* Ni2CoTaO6 (R3): DFT-r2SCAN spin polarisation near the Fermi level -96.63 %, largest spin moment on one atom 2.880 μB
* Zr4ScSe8 (R-3m, no. 166): DFT-r2SCAN field gradient Vzz (Sc) 0.73 ×10²¹ V/m², field gradient's asymmetry (Sc) 0.00, quadrupole coupling size (Sc) 3.90 MHz, highest NQR line (Sc) 0.835 MHz
* PtIrCaGe2 (P4/nmm, no. 129): r²SCAN+SOC (remark: doubtful: it includes the strain energy of another functional's geometry) energy of formation -0.8 eV per atom
* Pd4Sb (I4/m, no. 87): DFT-r2SCAN mean Bader basin volume (Pd) 15.7 Å³, mean Bader basin volume (Sb) 17.0 Å³
* Rb4B9S9 (001) (P-1, no. 2), Rb-terminated, with S beneath: DFT-r2SCAN surface energy 0.2 J/m²
* TiMo2S4 (C2/m): DFT-r2SCAN mean Bader charge (Ti) 1.53 e, mean Bader charge (Mo) 1.21 e, mean Bader charge (S) -0.99 e
* CuSi2P3 (Imm2, no. 44), -3% equibiaxial strain in (100), other strain components zero: DFT-r2SCAN calculated band gap 0.0 eV
* Si6CGe5 (C222, no. 21), neutral Ge_{i} defect, supercell size: 24 atoms, reference: pure elements: DFT-r2SCAN defect formation energy 3.5 eV